DFT results

Within r2SCAN, V<sub>3</sub>Fe<sub>2</sub>Al<sub>2</sub> (R-3m, no. 166) is found to have an atomization energy per atom of 4.60 eV atom⁻¹, a total density of states (TDOS) at E<sub>F</sub> of 0.42 per eV per atom, an unrenormalized Sommerfeld coefficient γ<sub>0</sub> of 7.00 mJ/(mol K²) and a theoretical density of 5.89 g/cc.
Li2Sr3 (P42/mnm) was studied in r2SCAN, where its atomization energy per atom equals 1.71 eV atom⁻¹, its total density of states (TDOS) at E<sub>F</sub> equals 0.75 per eV per atom, its unrenormalized Sommerfeld coefficient γ<sub>0</sub> equals 8.90 mJ/(mol K²) and its theoretical density equals 2.16 g/cc.
GdFe<sub>2</sub>B<sub>2</sub> (I4/mmm, no. 139) was studied in r2SCAN, where its atomization energy per atom equals 5.45 eV atom⁻¹, its total density of states (TDOS) at E<sub>F</sub> equals 0.33 per eV per atom, its unrenormalized Sommerfeld coefficient γ<sub>0</sub> equals 3.85 mJ/(mol K²) and its theoretical density equals 7.85 g/cc.
In<sub>2</sub>Ga<sub>2</sub>Sn (C2/m, no. 12) was studied in r2SCAN, where its atomization energy per atom equals 2.68 eV atom⁻¹, its total density of states (TDOS) at E<sub>F</sub> equals 0.37 per eV per atom, its unrenormalized Sommerfeld coefficient γ<sub>0</sub> equals 4.40 mJ/(mol K²), its theoretical density equals 6.71 g/cc and its ΔE<sub>f</sub> with SOC equals 0.067 eV atom⁻¹.